DFT results

Compound & Space group & Theory & Average phonon frequency (HSE06) [cm⁻¹] & E$_{ZPE}$ from HSE06 phonons [meV/atom] & Phonon ω$_{min}$ over cell-doubling q (HSE06, < 0 if imaginary) [cm⁻¹] & Highest HSE06 phonon frequency [cm⁻¹] & HSE06 rms displacement of Sr along one axis at 0 K [angstrom] & HSE06 mean force constant of Sr [N/m] \\
\hline
Sr$_6$YAl(BO$_3$)$_6$ & R$\bar{3}$ & harmonic phonons in HSE06 (as a correction to r2SCAN's) & 484 & 90.1 & 67 & 1394 & 0.041 & 112.2 \\